{"formula": "ordered TiGe₀.₅Si₁.₅(1 0 0) slab", "sg": "#5", "case": "film 4.2 angstroms in thickness", "xc": "PBE", "average nearest-neighbor distance ⟨dNN⟩ [Å]": 2.471, "slab thickness between the outermost nuclei [Å]": 2.516, "shortest interatomic distance d_min [Å]": 2.419}
{"formula": "ordered AlP₀.₅Sb₀.₅", "sg": "#115", "case": "+2.4% strain along [110], no Poisson relaxation", "xc": "PBEsol", "average nearest-neighbor distance ⟨dNN⟩ [Å]": 2.494, "minimum first-shell distance around P [Å]": 2.446, "longest P bond length in the first coordination shell [Å]": 2.446}
{"formula": "3C-gallium monophosphide(1 1 0) slab", "case": "film 5.8 angstroms in thickness", "xc": "PBE", "average nearest-neighbor distance ⟨dNN⟩ [Å]": 2.362, "slab thickness between the outermost nuclei [Å]": 4.310, "shortest interatomic distance d_min [Å]": 2.345}
{"formula": "CuPt-ordered InAs₀.₅Sb₀.₅(11-20) slab", "case": "film 4.5 angstroms in thickness", "xc": "r2SCAN", "average nearest-neighbor distance ⟨dNN⟩ [Å]": 2.651, "slab thickness between the outermost nuclei [Å]": 3.099, "shortest interatomic distance d_min [Å]": 2.596}